crystal, space group, functional, result
Mn4GeSe8, R-3m, r2SCAN + spin-orbit coupling, orbital magnetic moment of germanium with spins along c -0.002 Bohr magnetons
Nb6FeRu, I4/mmm, r2SCAN + spin-orbit coupling, orbital magnetic moment of ruthenium with spins along c 0.010 Bohr magnetons
YCo4Zn8, I4/mmm, r2SCAN + spin-orbit coupling, orbital magnetic moment of cobalt with spins along c 0.067 Bohr magnetons; mL(Co) with spins along the a direction 0.069 Bohr magnetons
Zr2MnZn6, P-3m1, r2SCAN + spin-orbit coupling, m_orb(Zr) for M ∥ [−0.05 −0.10 1] -0.003 Bohr magnetons; mL(Zr) with spins along the a direction 0.001 Bohr magnetons
FeCoRhIr, Pmmm, r2SCAN + spin-orbit coupling, mL(Fe) with spins along the a direction 0.056 Bohr magnetons; mL(Co) with spins along the a direction 0.063 Bohr magnetons
CoFeN2, R3m, r2SCAN + spin-orbit coupling, Co orbital moment for magnetization along the b axis 0.061 Bohr magnetons
V6MnGe, Pm-3, r2SCAN + spin-orbit coupling, mL(V) with spins along the a direction -0.006 Bohr magnetons
LiEu2(CN2)I3, Fd-3m, r2SCAN + spin-orbit coupling, mL(Eu) with spins along the a direction -0.015 Bohr magnetons
MnRu3, Pmmn, r2SCAN + spin-orbit coupling, Mn orbital moment for magnetization along the b axis 0.029 Bohr magnetons; orbital magnetic moment of manganese with spins along c 0.027 Bohr magnetons
Sc3FeRh4, P4/mmm, r2SCAN + spin-orbit coupling, orbital magnetic moment of iron with spins along c 0.060 Bohr magnetons
FeNiAu2, P4mm, r2SCAN + spin-orbit coupling, orbital magnetic moment of nickel with spins along c 0.053 Bohr magnetons; mL(Ni) with spins along the a direction 0.046 Bohr magnetons
MgMn2RuC, P4/mmm, r2SCAN + spin-orbit coupling, orbital magnetic moment of carbon with spins along c -0.003 Bohr magnetons; mL(C) with spins along the a direction 0.001 Bohr magnetons